Computed values

angelellite (Fe4As2O11) by BEEF-vdW (remark: not the ground state) → theoretical gap between filled and empty levels 0.041 eV
monoclinic ordered GeS0.375Te0.625 (space group Pm), neutral Ge_Te (site 1 of 5), 32-atom simulation cell by HSE06 → theoretical gap between filled and empty levels 0.000 eV
orthorhombic Fr2Ga3 (space group Fmmm) by r2SCAN → theoretical gap between filled and empty levels 0.090 eV
orthorhombic Ta2O5 (space group Pmmn), Ge_O (site 1 of 3), 10% Ge substitution by PBEsol → theoretical gap between filled and empty levels 0.000 eV
trigonal KBaVF6 (space group P3m1), neutral Vac_F (site 2 of 2), 27-atom simulation cell by HSE06 → theoretical gap between filled and empty levels 0.358 eV, net spin moment of the cell 7 μB, largest spin moment on one atom 2.247 μB
trigonal ZnGa2GeO6 (space group P-3m1) by r2SCAN+D3(BJ) → theoretical gap between filled and empty levels 0.138 eV
monoclinic CdIn4Sb4Se (space group Cm), neutral Sb_In (site 4 of 4), 30-atom simulation cell by HSE06 → theoretical gap between filled and empty levels 0.165 eV, net spin moment of the cell 0.000 μB, largest spin moment on one atom 0.000 μB
cubic CsVF3 (space group Pm-3m), neutral Vac_F, 40-atom simulation cell by LDA → theoretical gap between filled and empty levels 0.000 eV